With PET-OMat-S (machine-learned potential), we obtain for manganous pyrophosphate in P2_1/c, No. 14 a conventional cell volume of 260.9 Å³, a number of atoms in the cell of 22 and a volume per atom of 11.86 Å³.
Calculations on In5PAs3Sb in Imm2 with r²SCAN+D3(BJ)-ATM yield a unit-cell volume (20 atoms) of 576.8 Å³.
With r²SCAN+rVV10, we obtain for Cu2SeS3 in P2_1/m, No. 11 a cell volume V of 217.4 Å³, a number of atoms in the cell of 12 and a volume per atom of 18.12 Å³.
Calculations on indium(III) antimonide with r²SCAN+rVV10 yield a volume of the unit cell of 278.0 Å³ and a number of formula units Z of 4.
With MACE-MPA-0 (machine-learned potential), we obtain for Sc3Pt2Zn in P4/mmm, No. 123 a cell volume (6 atoms) of 108.4 Å³.
Calculations on Y3Sb2Te in P-3m1, No. 164 with HSE06 yield a unit cell volume of 176.7 Å³ and a number of atoms in the cell of 6.
Calculations on RbCuScSe3 in P2_1/m, No. 11 with r²SCAN+rVV10 yield a volume of the unit cell (12 atoms) of 310.7 Å³.
Calculations on ReSSe in R3m, No. 160 with rVV10 yield a volume of the conventional unit cell (hexagonal axes, 9 atoms) of 175.6 Å³.
With r2SCAN, we obtain for BaSr9Be4Ti2N12 in P4/nmm, No. 129 a cell volume V of 941.4 Å³ and a number of formula units Z of 2.
Calculations on PdAgO2 in R-3m with HSE06 yield a volume of the conventional unit cell (hexagonal axes, 12 atoms) of 162.0 Å³ and a volume per atom of 13.50 Å³.
Calculations on Ga4PAsSb2 in Pmm2 with LDA yield a unit cell volume of 193.4 Å³ and a number of atoms in the cell of 8.
Calculations on MgZr3Zn2NiAl2 in Amm2 with r²SCAN+SOC yield a volume of the conventional unit cell of 310.9 Å³ and a number of formula units Z of 2.
With PBEsol, we obtain for Co2B3 in P6_3/mmc, No. 194 a unit cell volume of 78.96 Å³, a number of formula units Z of 2 and a volume per atom of 7.896 Å³.
Calculations on SiO2 in Ima2 with non-SCC DFTB (tight binding) yield a unit cell volume of 402.6 Å³, a number of atoms in the cell of 24 and a volume per atom of 16.77 Å³.
Calculations on TiNbO4 in Cmmm with PBEsol yield a conventional cell volume (Z = 2) of 132.2 Å³.
Calculations on Cd2Zn2S3Se in R3m, No. 160 with PET-OMat-S+D3(BJ) (machine-learned potential) yield a unit cell volume (hexagonal axes) of 553.8 Å³ and a number of atoms in the cell of 24.
With r2SCAN, we obtain for TiMn2 in P63/mmc (remark: doubtful) a conventional cell volume of 154.8 Å³, a number of formula units Z of 4 and a volume per atom of 12.90 Å³.
Calculations on SnPtS2Te2 in Imm2, No. 44 with r2SCAN yield a volume of the unit cell (Z = 4) of 640.2 Å³.
Calculations on GeSi5 in Cmc2_1, No. 36 with PET-OMAD-S (machine-learned potential) yield a cell volume V of 526.3 Å³ and a number of formula units Z of 4.
Calculations on MgAl2Si3O10 in P-1, No. 2 with r2SCAN yield a unit cell volume of 297.0 Å³ and a number of atoms in the cell of 32.
With PBEsol, we obtain for CoNi2Si6 in Immm, No. 71 a unit cell volume of 228.9 Å³ and a number of atoms in the cell of 18.
Calculations on α-tetraphosphorus pentasulfide with r²SCAN+D4 yield a volume of the conventional unit cell of 442.4 Å³, a number of atoms in the cell of 18 and a volume per atom of 24.58 Å³.
Calculations on NaZnSnBi in P2_12_12_1, No. 19 with r2SCAN yield a unit cell volume of 449.0 Å³ and a number of atoms in the cell of 16.
With PBEsol, we obtain for In2Ga5Sb4As3 in Cm, No. 8 a unit cell volume (28 atoms) of 770.0 Å³ and a volume per atom of 27.50 Å³.
Calculations on niobium subcarbide in P-3m1, No. 164 with PBEsol yield a unit-cell volume (Z = 1) of 41.38 Å³.
Calculations on BaCdCu2O4 in Cmmm with r2SCAN yield a volume of the unit cell of 255.0 Å³ and a number of atoms in the cell of 16.
Calculations on tetragonal zirconium oxide with SevenNet-0 (machine-learned potential) yield a volume of the unit cell (6 atoms) of 70.50 Å³.
With r2SCAN, we obtain for HfSiSe in P4/nmm a cell volume of 108.3 Å³ and a number of atoms in the cell of 6.
With rVV10, we obtain for TiIrHgAl in F-43m a volume of the unit cell (16 atoms) of 266.8 Å³.
Calculations on Al4Sb3As in Amm2 with PET-OMAD-S (machine-learned potential) yield a unit cell volume of 440.0 Å³ and a number of atoms in the cell of 16.
Calculations on CsLi3S2 in P-3m1, No. 164 with PET-OMAD-S (machine-learned potential) yield a unit cell volume of 187.2 Å³ and a number of formula units Z of 1.
Calculations on Na6Zn5Mo11N22 in P3m1, No. 156 with PBEsol yield a unit cell volume (Z = 1) of 466.0 Å³.